Calculated properties

| Compound | Symmetry | Case | Functional | Remark | Result | experimental value |
|---|---|---|---|---|---|---|
| Sr2MgH6 | #164 | - | r2SCAN | - | electron DOS mass m_de 1.5 m_0; effective density of states in the conduction band at 300 K 4.5e+19 per cm³; energy difference between the first and second conduction bands 0.78 eV; hole eff. mass 0.75 m_0; m_h* (DOS) 2.2 m_0; N_v at 300 K 8e+19 per cm³ | - |
| SbP5 | P21/m | - | r2SCAN | - | (ρλ)_max (worst transport axis) 153 ×10⁻¹⁶ Ω m² | - |
| amorphous Ti49Ta31Al20 oxide | - | - | r2SCAN+rVV10 | a learned potential made the glass | amorphous limit of thermal conductivity (Cahill–Pohl) at 300 K 1.0 W/m·K; Cahill minimum lattice thermal conductivity κ_min at high temperature 1.2 W/m·K; longitudinal sound speed c_L 5.20 km s⁻¹; transverse sound velocity v_t 2.86 km s⁻¹ | - |
| B2 NiMn | - | uniaxially strained by +1.5% along [111] | r2SCAN | - | calculated band-gap energy 0.00 eV | unstrained NiMn (L1_0, P4/mmm): band gap 0 eV (a metal, no gap) |
| amorphous Zn0.9Hf0.1O0.67N0.29 on GaN | - | - | dielectric-dependent PBE0 | a learned potential made the glass | calculated band gap of the dielectric 2.448 eV | - |
| BaAu4Sn4 | #12 | - | r2SCAN | - | electric field gradient V_zz at Ba 6.41 ×10²¹ V/m²; electric field gradient asymmetry η at the barium nucleus 0.58; magnitude of C_Q(Ba) 36.6 MHz; Ba NQR frequency ν_NQR (highest line) 19.3 MHz | - |
| LaCdPS | #166 | - | PBEsol | - | volume per atom 24.0 Å^3/atom | - |
| strontium stannate | #74 | [001]–[100] shear strain: +4.5% | r2SCAN | - | average nearest-neighbor distance 2.146 angstrom; shortest Sr–X distance (X in the first shell) 2.533 angstrom; distance from strontium to the furthest atom in its first coordination sphere 2.693 angstrom | - |
| Ca2V2O7(O2) | C2/c | - | r2SCAN | - | elastic constant C11 61.6 GPa; elastic constant C12 43.3 GPa; elastic constant C13 27.8 GPa; elastic constant C22 101 GPa; elastic constant C23 16.8 GPa; elastic constant C33 68.9 GPa | - |
| V3GeN | #63 | - | r2SCAN | metallic, and in good metals electrons carry most of the heat | Pugh's ductility index (B/G) 2.49; longitudinal acoustic velocity 6.90 km s⁻¹; sound velocity v_T (shear mode) 3.53 km s⁻¹; average sound velocity 3.95 km s⁻¹; T_D 518 K; theoretical minimum κ_L 1.5 W/m·K | - |
| Ta2Nb3 | Fmmm | - | r2SCAN | - | colour parameter L* 75; color coordinate a* 3; CIELAB yellow-blue coordinate b* -3; CIELAB chroma 4 | - |
| Nd6N3S4Cl | #62 | - | r2SCAN | 4f levels left out | distance to the convex hull 59 meV atom⁻¹; volumetric mass density 5.64 g/cm³ | - |
| MgCo2Ge | Fm-3m | - | r2SCAN | - | ΔH_f -0.03 eV per atom | - |
| SrZr2O5 | C2/m | - | r2SCAN | - | calculated smallest direct band-gap energy E_g,dir 3.62 eV | - |
| ScHfZr6 | #38 | Sc(Zr)^{0} (site 2 of 4), 32-atom supercell, referenced to the pure elements | MACE-MPA-0 (machine-learned potential) | - | energy of formation -0.07 eV | - |
| CrPd3Pt12 | P4/mmm | - | r2SCAN | - | absolute local spin moment on Cr including SOC 3.05 Bohr magnetons | - |